Crystal; Space group; Method; Hull distance [meV per atom]; E_coh [eV per atom]; DOS at EF [per eV per atom]; Band-structure Sommerfeld coefficient γ_band [mJ/(mol K²)]; Crystal density [g/cm³]
ZrTi2Ru; P4/mmm; DFT-r2SCAN; 63; 5.71; 0.88; 8.32; 6.99